DFT results

Task: estimate the DFT (r2SCAN) result for Lu3Y13O24 (space group C2) (remark: signs depend on the cell's orientation).
Answer: electro-optic coefficient r12 0.22 pm/V, electro-optic coefficient r32 -0.15 pm/V, electro-optic coefficient r61 0.14 pm/V, electro-optic coefficient r43 -0.12 pm/V, electro-optic coefficient r22 0.06 pm/V and electro-optic coefficient r41 -0.03 pm/V

Q: What does DFT (r2SCAN) give for GaSnIrS2 (space group Cm) (remark: signs depend on the cell's orientation)?
A: The electro-optic coefficient r51 is 1.37 pm/V, the electro-optic coefficient r13 is 1.30 pm/V, the electro-optic coefficient r42 is 1.17 pm/V and the electro-optic coefficient r33 is 0.61 pm/V.

Q: What does DFT (r2SCAN) give for Sr2Al2O5 (space group Ima2) (remark: signs depend on the cell's orientation)?
A: The electro-optic coefficient r33 is -1.03 pm/V, the electro-optic coefficient r51 is -0.66 pm/V, the electro-optic coefficient r13 is 0.32 pm/V, the electro-optic coefficient r42 is 0.21 pm/V and the electro-optic coefficient r23 is -0.11 pm/V.

Q: What does DFT (r2SCAN) give for BiMg2GaO6 (space group R3) (remark: signs depend on the cell's orientation)?
A: The electro-optic coefficient r13 is 2.53 pm/V, the electro-optic coefficient r11 is -1.29 pm/V, the electro-optic coefficient r22 is 1.22 pm/V, the electro-optic coefficient r33 is -1.01 pm/V, the electro-optic coefficient r51 is -0.12 pm/V and the electro-optic coefficient r41 is 0.10 pm/V.

Task: estimate the DFT (r2SCAN) result for In3AlP4 (space group P-43m) (remark: signs depend on the cell's orientation).
Answer: electro-optic coefficient r41 -1.87 pm/V

Q: What does DFT (r2SCAN) give for Pb3TiO5 (space group P21) (remark: signs depend on the cell's orientation)?
A: The electro-optic coefficient r61 is 0.14 pm/V and the electro-optic coefficient r52 is -0.08 pm/V.

Q: What does DFT (r2SCAN) give for SrCaB5O9Cl·H2O (space group P1) (remark: signs depend on the cell's orientation)?
A: The electro-optic coefficient r41 is -0.97 pm/V, the electro-optic coefficient r31 is 0.96 pm/V, the electro-optic coefficient r23 is 0.84 pm/V, the electro-optic coefficient r21 is 0.63 pm/V, the electro-optic coefficient r33 is -0.35 pm/V and the electro-optic coefficient r53 is 0.32 pm/V.

Task: estimate the DFT (r2SCAN) result for Bi2SiO5 (space group Cmc21) (remark: signs depend on the cell's orientation).
Answer: electro-optic coefficient r23 8.55 pm/V, electro-optic coefficient r33 7.63 pm/V, electro-optic coefficient r42 6.89 pm/V, electro-optic coefficient r13 2.03 pm/V and electro-optic coefficient r51 0.27 pm/V

Task: estimate the DFT (r2SCAN) result for Sc3AsO7 (space group C2221) (remark: signs depend on the cell's orientation).
Answer: electro-optic coefficient r63 -1.47 pm/V, electro-optic coefficient r52 -0.09 pm/V and electro-optic coefficient r41 0.04 pm/V